Computed values

tetragonal VPdAu (#107) / r²SCAN / cell volume V (6 atoms): 93.36 Å³
InVO3 (I212121) / r2SCAN+U / volume of the conventional unit cell: 940.0 Å³ / number of atoms in the cell: 80
monoclinic Ba$_{2}$NiPtO$_{6}$ (#11) / r²SCAN / unit cell volume: 288.6 Å³ / number of formula units Z: 2
monoclinic C$_{6}$H$_{5}$O$_{3}$PSn (#9) / r2SCAN+rVV10 / cell volume: 734.7 Å³ / number of formula units Z: 4
Sn3Si (P3m1) / GGA-PBE / unit cell volume: 386.6 Å³ / number of formula units Z: 3 / volume per atom: 32.22 Å³
monoclinic CaScPu$_{2}$O$_{8}$ (#3) / r2SCAN+U / volume of the unit cell (Z = 1): 164.6 Å³
tetragonal MgAc$_{2}$O$_{4}$ (#139) / N12 / unit-cell volume (14 atoms): 199.9 Å³ / volume per atom: 14.28 Å³
BP (Fm-3m) / PBE+D3(BJ) / unit-cell volume (8 atoms): 77.60 Å³